Computed values

| compound | space group | theory | result |
|---|---|---|---|
| Sc₂ZrN₃ | P3̄m1 | PBEsol | cell volume 68.08 Å³; number of atoms in the cell 6 |
| Li₅ON | P3m1 | r²SCAN | volume of the unit cell 60.20 Å³; number of formula units Z 1 |
| TiNbCr₄ | F4̄3m | MACE-MPA-0 (machine-learned potential) | conventional cell volume 331.0 Å³; number of formula units Z 4 |
| BaCu₂Se₂ | I4₁/amd | PET-OMat-S (machine-learned potential) | volume of the unit cell (20 atoms) 572.6 Å³ |
| HfSi₃ | Pmma | r²SCAN | cell volume (Z = 12) 867.4 Å³ |
| Ti₈Mo₂Rh | C2/m | r²SCAN | conventional cell volume (22 atoms) 355.5 Å³ |
| Mn₄Zn | I4/m | r²SCAN | unit cell volume 144.9 Å³; number of atoms in the cell 10; volume per atom 14.49 Å³ |
| Pd4P5S3 | P21 | r²SCAN | conventional cell volume (Z = 2) 422.6 Å³; volume per atom 17.61 Å³ |
| FeRh₅Pt₄ | P4/mmm | r²SCAN | cell volume V 142.2 Å³; number of formula units Z 1 |
| Sr₁₂Co₁₀O₂₇ | P1 | r²SCAN | volume of the conventional unit cell (49 atoms) 641.9 Å³ |
| Cs₂NiP₂ | Cmcm | r²SCAN | cell volume (20 atoms) 602.6 Å³; volume per atom 30.13 Å³ |
| marcasite-type RuAs2 | Pnnm | SevenNet-0 (machine-learned potential) | unit cell volume 103.8 Å³; number of atoms in the cell 6 |